With r2SCAN meta-GGA, we obtain for Ir6TiMg5 (Immm, #71) a ρλ product along the least favorable axis of 17.0 ×10⁻¹⁶ Ω m².
Calculations on GaBi2O5 (C2/c, #15) with r2SCAN meta-GGA yield a ρλ product along the least favorable axis of 560 ×10⁻¹⁶ Ω m².
Calculations on Nb9HfBa4O18 (P4/mmm, #123) with r2SCAN meta-GGA yield a ρλ product along the least favorable axis of 726 ×10⁻¹⁶ Ω m².
Calculations on Ga4Pd3IrLa2 (P-4m2, #115) with r2SCAN meta-GGA yield a ρλ product along the least favorable axis of 32.5 ×10⁻¹⁶ Ω m².
With r2SCAN meta-GGA, we obtain for Co2CaSiB (I4mm, #107) a ρλ product along the least favorable axis of 17.2 ×10⁻¹⁶ Ω m².
With r2SCAN meta-GGA, we obtain for Pd3V (I4/mmm, #139) a ρλ product along the least favorable axis of 22.5 ×10⁻¹⁶ Ω m².
With r2SCAN meta-GGA, we obtain for CaNi2GeP (I4mm) a ρλ product along the least favorable axis of 11.4 ×10⁻¹⁶ Ω m².
With r2SCAN meta-GGA, we obtain for Ir4HfY2Ge3 (P-4m2, #115) a ρλ product along the least favorable axis of 34.5 ×10⁻¹⁶ Ω m².
With r2SCAN meta-GGA, we obtain for Ca2Ir3InGa4 (P-4m2) a ρλ product along the least favorable axis of 35.3 ×10⁻¹⁶ Ω m².
With r2SCAN meta-GGA, we obtain for La2Ir3AgGa4 (P-4m2) a ρλ product along the least favorable axis of 38.2 ×10⁻¹⁶ Ω m².
With r2SCAN meta-GGA, we obtain for GaIr2LaSi (P4/nmm, #129) a ρλ product along the least favorable axis of 18.8 ×10⁻¹⁶ Ω m².
Calculations on Ag2CuSiSe4 (I-4) with r2SCAN meta-GGA yield a ρλ product along the least favorable axis of 30.9 ×10⁻¹⁶ Ω m².
With r2SCAN meta-GGA, we obtain for Ba2AgZn4In3 (P-4m2) a ρλ product along the least favorable axis of 35.4 ×10⁻¹⁶ Ω m².
With r2SCAN meta-GGA, we obtain for Cu2RhY3 (P-3m1, #164) a ρλ product along the least favorable axis of 11.5 ×10⁻¹⁶ Ω m².
With r2SCAN meta-GGA, we obtain for Ru3NbZr2 (Cmmm, #65) a ρλ product along the least favorable axis of 17.9 ×10⁻¹⁶ Ω m².
With r2SCAN meta-GGA, we obtain for Ag2Pt3 (I4/mmm, #139) a ρλ product along the least favorable axis of 17.4 ×10⁻¹⁶ Ω m².